Formula; Symmetry; Theory; Result
Cu5Au4Zn2; P2/m; r²SCAN; "Cu-3d N(EF) per eV per Cu atom 0.090; Au-5d N(EF) per eV per Au atom 0.080; Zn-3d N(EF) per eV per Zn atom 0.005"
LaY₂Al₉; R3̄m, No. 166; r²SCAN; "La-5d N(EF) per eV per La atom 0.55; La-4f N(EF) per eV per La atom 0.16; Y-4d N(EF) per eV per Y atom 0.72; Al-3p N(EF) per eV per Al atom 0.24"
MgRh4Zn2Sn; P4/mmm; r²SCAN; "Rh-4d N(EF) per eV per Rh atom 0.44; Zn-3d N(EF) per eV per Zn atom 0.011; Sn-5s N(EF) per eV per Sn atom 0.028; Sn-5p N(EF) per eV per Sn atom 0.17"
RhIrZnIn; F-43m; r²SCAN; "Rh-4d N(EF) per eV per Rh atom 0.41; Ir-5d N(EF) per eV per Ir atom 0.41; Zn-3d N(EF) per eV per Zn atom 0.012; In-5s N(EF) per eV per In atom 0.025; In-5p N(EF) per eV per In atom 0.13"
Fe₅Al₂; R3̄m, No. 166; r²SCAN; "Fe-3d N(EF) per eV per Fe atom 0.83; Al-3p N(EF) per eV per Al atom 0.24"
ScCo₂Al; P4/mmm, No. 123; r²SCAN; "Sc-3d N(EF) per eV per Sc atom 0.31; Co-3d N(EF) per eV per Co atom 0.47; Al-3p N(EF) per eV per Al atom 0.21"
SrAl₂Ge₂; Pnma, No. 62; r²SCAN; "Sr-4d N(EF) per eV per Sr atom 0.023; Al-3p N(EF) per eV per Al atom 0.010; Ge-4s N(EF) per eV per Ge atom 0.003; Ge-4p N(EF) per eV per Ge atom 0.065"